Crystal; Space group; Method; Result
Cd2V2O7; C2/m; MACE-MPA-0 (machine-learned potential); "conventional cell volume 329.1 Å³; number of atoms in the cell 22"
Ta4Nb5; P-3m1; MACE-MPA-0 (machine-learned potential); "conventional cell volume 164.5 Å³; number of formula units Z 1"
SnC; P3m1; PET-OMAD-S (machine-learned potential); "conventional cell volume 318.8 Å³; number of atoms in the cell 20"
Mg2LiPd; Fm-3m; WC; conventional cell volume (Z = 4) 266.8 Å³
ZrZnGa2; P4/mmm; MS2; "conventional cell volume 65.05 Å³; number of formula units Z 1"
WMo3SeTe7; Pm; rev-vdW-DF2; "conventional cell volume 301.1 Å³; number of atoms in the cell 12"
TaO(PO4); Pna21; r²SCAN; "conventional cell volume 405.7 Å³; number of formula units Z 4"
WC-type ZrSe; P-6m2; BEEF-vdW; conventional cell volume (2 atoms) 40.72 Å³
BaSrTiO4; I4mm; PBE+U; "conventional cell volume 208.8 Å³; number of atoms in the cell 14"
Pb5CdSe3Te3; P3m1; GGA-PBEsol; "conventional cell volume (Z = 1) 356.6 Å³; volume per atom 29.72 Å³"
C6H10ClN3; C2/c; r2SCAN+rVV10; "conventional cell volume 1525 Å³; number of atoms in the cell 160"
K2AgIn3Se6; C2/c; BLYP; conventional cell volume (96 atoms) 3266 Å³
Zn2SiS4; C2221; r²SCAN; conventional cell volume (Z = 4) 584.6 Å³
Mg2PdCuGa4; Amm2; r²SCAN; "conventional cell volume 262.2 Å³; number of formula units Z 2; volume per atom 16.39 Å³"
BaCoRhP2; I-4m2; PET-OMat-S (machine-learned potential); "conventional cell volume (10 atoms) 191.6 Å³; volume per atom 19.16 Å³"
chalcopyrite MgSiP2; -; r²SCAN; "conventional cell volume (Z = 4) 332.4 Å³; volume per atom 20.78 Å³"
TaSiN3; C2/m; r²SCAN; conventional cell volume (Z = 4) 215.8 Å³
Ag4Sb3AsSe4; Pm; GGA-PBEsol; "conventional cell volume 330.6 Å³; number of atoms in the cell 12"
KTaO3; R-3; PET-OMAD-S+D3(BJ) (machine-learned potential); conventional cell volume (hexagonal axes, 30 atoms) 438.9 Å³
Th2Se5; Pbcn; B3LYP; "conventional cell volume (Z = 4) 722.4 Å³; volume per atom 25.80 Å³"
ThOSe; P4/nmm; r2SCAN+rVV10; conventional cell volume (Z = 2) 114.1 Å³
AcAgCr2O8; P-3m1; r²SCAN; "conventional cell volume 197.6 Å³; number of formula units Z 1"
NiCu3Al6; P3m1; PET-OMat-S (machine-learned potential); "conventional cell volume 145.3 Å³; number of formula units Z 1"
VMoGe3As; Cm; r2SCAN+SOC; "conventional cell volume 357.0 Å³; number of atoms in the cell 24; volume per atom 14.88 Å³"